Computed values

Formula, Space group, Method, Onset of direct absorption at 1 per μm [eV], Calculated onset above band gap [eV], Onset of direct absorption at 10 per μm [eV], Direct absorption at 589 nm [per μm], Efficiency of an ideal solar cell 0.5 μm thick by direct absorption [%]
Ba2CdBr6, P21/c, r2SCAN+rVV10 shifted to the HSE06 gap, 4.79, 0.13, 5.25, 0.00, 0.0